Simulation summary

r²SCAN's bands fitted to HSE06's (with spin-orbit coupling) gives Li₂HgSiTe₄ (I4̄2m, No. 121) (temperature: 600, bands: hse06, carriers: electrons, doping: 19) an E_CBM − E_VBM of the bands used (HSE06+SOC) of 1.46 eV.
HSE06+SOC gives electrons in the conduction band of KBS₂ (R3̄c, No. 167) a thermoelectric power at 600 K and a carrier density of 1e+18 cm⁻³ of -758 uV/K, a thermoelectric power at 600 K and a carrier density of 1e+19 cm⁻³ of -559 uV/K, a thermoelectric power at 600 K and a carrier density of 1e+20 cm⁻³ of -360 uV/K and a thermoelectric power at 600 K and a carrier density of 1e+21 cm⁻³ of -156 uV/K.
r²SCAN+rVV10 predicts that C₁₆H₈MnN₁₀O₄ (P2₁/c, No. 14) has an energy above the convex hull of 382 meV atom⁻¹, an E_coh per atom of 5.28 eV/atom and a ρ of 1.60 g/cc.
HSE06 predicts that the point defect Se_Sb in Nb₂Ir₂GaSb (I4̄2d, No. 122) (remark: further charges may be stable) has an ε(1+/0) − Ev of 0.97 eV and an Ec − ε(1+/0) of 0.00 eV.
r²SCAN+rVV10 gives the 237Np Mössbauer spectrum of Rb2Au2NpTe4 (C2/m) a Np Mössbauer isomer shift with respect to NpAl₂ of 18 mm/s.
r²SCAN with HSE06's shift predicts that amorphous Ge₀.₃₈As₀.₃₂S₀.₃ (remark: a learned potential made the glass) has a refractive index (1550 nm) of 3.924.
r2SCAN predicts that SrMgRh4 (F-43m) has a ΔEf of -0.2 eV/atom.
r2SCAN gives Ba₂IrH₅ (I4mm, No. 107) a calculated band gap of 0.5 eV.
r²SCAN+rVV10 predicts that Ho2NBr3 (C2/m) (remark: 4f levels left out) has an energy above the convex hull of 6 meV atom⁻¹ and a ρ of 6.48 g/cc.
r2SCAN gives Ca₃Ni₂ (R3̄, No. 148) an average partial charge on calcium by Bader partitioning of 1.19 e and an average partial charge on nickel by Bader partitioning of -1.76 e.
r²SCAN+U predicts that Ba3AgFe2O9 (P-3m1) has a resistivity × MFP, worst axis of 181 ×10⁻¹⁶ Ω m².
PBEsol gives Ca₇Bi₃O₂ (I4/mmm, No. 139) a lowest ω_opt(Γ) (< 0 if imaginary) of 43.36 cm⁻¹.